Computed values

formula & symmetry & system & theory & remark & result \\
\hline
ZnO(0001) contacted by Cr & - & - & r2SCAN with HSE06 band edges & this method failed its lab check & n-SBH -0.20 eV; p-SBH 2.70 eV \\
SnCd3SeTe3 & Amm2 & - & r2SCAN & - & volume 32.9 A^3/atom \\
hexagonal europium magnesium hydride (Eu$_4$Mg$_3$H$_{14}$) & P$\bar{6}$2m, No. 189 & - & r2SCAN & - & E_above_hull 3 meV atom⁻¹; cohesive energy 2.73 eV atom⁻¹; density ρ 4.63 g/cm3 \\
monoclinic Ba1 K1 O7 Si2 Y1 & P2$_1$/c, No. 14 & Ba-on-K antisite & r2SCAN with HSE06 band edges & further charges may be stable & unpaired electron number in the q = +1 state 0.00; unpaired electron number in the q = 0 state 1 \\
tetragonal LaVO4 & I41/amd & holes & r2SCAN with spin–orbit coupling & - & maximum S²σ/τ at 300 K 30 ×10¹⁰ W/(m K² s); maximum S²σ/τ at 600 K 52 ×10¹⁰ W/(m K² s); maximum S²σ/τ at 900 K 61 ×10¹⁰ W/(m K² s) \\
orthorhombic lithium bismuthate & Pccn, No. 56 & - & r2SCAN & - & elastic stiffness constant C$_{44}$ 42.6 GPa; elastic stiffness constant C$_{55}$ 41.5 GPa; elastic stiffness constant C$_{66}$ 92.2 GPa \\
tetragonal barium chromium oxide (Ba$_2$CrO$_4$) & I4/mmm, No. 139 & - & LDA+U & - & magnetic moment 0.29 μB/atom \\
monolayer SnSe$_2$ supported on Mg(0001) & - & - & r2SCAN+rVV10 & the sheet didn't stay whole & W$_{ad}$ (unrelaxed) 6.66 J/m²; out-of-plane spacing between the 2D layer and the electrode 0.962 Å; contact work function 3.89 eV; E$_{vac}$(with sheet) − E$_{vac}$(without sheet) 0.880 eV \\